* Ba2MgAsP [Cmc21]: HSE06 + spin-orbit coupling n_i at 900 K 4.3e+15 per cm³
* RhSbS [P213]: HSE06 + spin-orbit coupling n_i at 900 K 5.2e+16 per cm³
* SiAsSe3 [R-3]: r2SCAN + spin-orbit coupling n_i at 900 K 4.2e+16 per cm³
* BaSrMgSb2 [Cmc21]: r2SCAN + spin-orbit coupling (remark: The undoped crystal's own electrons and holes change the coefficient by 10 μV/K or more up to 10¹⁸ per cm³ at 900 K, and the second set's often at heavier doping and lower temperature too. Those values hang on the gap, and on giving electrons and holes the same relaxation time. r2SCAN usually makes a gap too narrow. HSE06 gives these bands a gap of 0.86 eV) n_i at 600 K 2.1e+16 per cm³, n_i at 900 K 4.6e+17 per cm³
* CaTe2 [I4/mcm]: HSE06 + spin-orbit coupling n_i at room temperature 2.9e+14 per cm³, n_i at 600 K 2.8e+17 per cm³, n_i at 900 K 3.6e+18 per cm³
* half-Heusler yttrium platinum antimonide: r2SCAN + spin-orbit coupling (remark: The undoped crystal's own electrons and holes change the coefficient by 10 μV/K or more up to 10¹⁸ per cm³ at 600 K and up to 10¹⁹ at 900 K, and the second set's often at heavier doping and lower temperature too. Those values hang on the gap, and on giving electrons and holes the same relaxation time. HSE06 gives these bands a gap of 0.58 eV) n_i at room temperature 8.8e+15 per cm³, n_i at 600 K 7.2e+17 per cm³, n_i at 900 K 6e+18 per cm³
* cubic antiperovskite Ca3GeO: HSE06 + spin-orbit coupling n_i at room temperature 7.4e+14 per cm³, n_i at 600 K 1.8e+17 per cm³, n_i at 900 K 1.7e+18 per cm³
* BiRhSe [P213]: r2SCAN + spin-orbit coupling (remark: The undoped crystal's own electrons and holes change the coefficient by 10 μV/K or more up to 10¹⁸ per cm³ at 300 K, up to 10¹⁹ at 600 K and up to 10²⁰ at 900 K, and the second set's often at heavier doping and lower temperature too. Those values hang on the gap, and on giving electrons and holes the same relaxation time. r2SCAN usually makes a gap too narrow. HSE06 gives these bands a gap of 0.54 eV) n_i at room temperature 1.2e+17 per cm³, n_i at 600 K 8.8e+18 per cm³, n_i at 900 K 5.1e+19 per cm³
* AgAl5Te8 [P-42m]: HSE06 + spin-orbit coupling n_i at 900 K 7e+15 per cm³
* BaAg2SiTe3S [Cm]: HSE06 + spin-orbit coupling n_i at 600 K 9.7e+13 per cm³, n_i at 900 K 1.2e+16 per cm³
* chalcopyrite ZnGeAs2 [I-42d]: HSE06 + spin-orbit coupling n_i at 600 K 5.3e+14 per cm³, n_i at 900 K 3.6e+16 per cm³
* rhodium(III) bromide [C2/m]: r2SCAN + spin-orbit coupling (remark: The undoped crystal's own electrons and holes change the coefficient by 10 μV/K or more up to 10¹⁸ per cm³ at 900 K, and the second set's often at heavier doping and lower temperature too. Those values hang on the gap, and on giving electrons and holes the same relaxation time. r2SCAN usually makes a gap too narrow. HSE06 gives these bands a gap of 2.49 eV) n_i at 900 K 1.6e+17 per cm³